Simulation summary

Q: What does r²SCAN+U give for CaMnSbO6 (P-31c)?
A: The C11 is 228 GPa, the C12 is 127 GPa, the C13 is 73.6 GPa, the C33 is 107 GPa, the C44 is 48.0 GPa and the C15 is 10.7 GPa.

Q: What does DFT-r2SCAN give for La2C2O (C2/c)?
A: The C46 is 5.0 GPa.

Task: estimate the r²SCAN+rVV10 result for Ag15Nb2V3S20 (P-42m).
Answer: C11 55.5 GPa, C12 12.6 GPa, C13 12.7 GPa, C33 55.3 GPa, C44 5.6 GPa and C66 5.7 GPa

Q: What does r²SCAN+rVV10 give for TeSe2 (C2)?
A: The C44 is 28.9 GPa, the C55 is 25.2 GPa, the C66 is 10.9 GPa, the C15 is 6.7 GPa, the C25 is -8.3 GPa and the C35 is 3.0 GPa.